compound & space group & theory & result \\
\hline
nickel palladium oxide (Ni2PdO4) & Cmmm, No. 65 & r2SCAN+U & unit cell volume 149.2 Å³; number of formula units Z 2 \\
La2FeMoCu2Al10 & C2, No. 5 & PBEsol & unit cell volume 565.1 Å³; number of atoms in the cell 32 \\
thallium gallium aluminum arsenide (Tl2Ga2AlAs5) & R3m, No. 160 & HSE06 & unit cell volume (hexagonal axes, Z = 3) 772.7 Å³ \\
Cu-Ni-In compound CuNi2In2 & P-3m1, No. 164 & MACE-MPA-0 (machine-learned potential) & unit cell volume (5 atoms) 82.05 Å³; volume per atom 16.41 Å³ \\
CsTlMg2Sb2 & P-3m1 & r2SCAN & unit cell volume (Z = 1) 202.8 Å³ \\
strontium bismuth selenide (Sr4Bi6Se13) & P21/m, No. 11 & r2SCAN+rVV10 & unit cell volume 1334 Å³; number of formula units Z 2 \\
cadmium tin phosphide (Cd7SnP16) & P1, No. 1 & r2SCANh & unit cell volume (Z = 1) 563.3 Å³ \\
calcium copper arsenide (CaCu2As2) & P-3m1, No. 164 & MACE-MPA-0 (machine-learned potential) & unit cell volume 98.02 Å³; number of formula units Z 1 \\
indium antimonide & P4/mmm, No. 123 & r2SCAN & unit cell volume 54.39 Å³; number of formula units Z 1 \\
NiV2S4 & C2/m & r2SCAN & unit cell volume 225.0 Å³; number of formula units Z 2 \\
lanthanum arsenide & Pm-3m, No. 221 & MACE-MPA-0 (machine-learned potential) & unit cell volume (2 atoms) 52.78 Å³ \\
MgVI3Br & C2/m & r2SCAN+D3(BJ) & unit cell volume 764.7 Å³; number of atoms in the cell 24 \\